First-principles data

* calcium tungsten oxide (R3̄m, no. 166): r²SCAN volume of the conventional unit cell (hexagonal axes) 203.1 Å³, number of formula units Z 3, volume per atom 11.29 Å³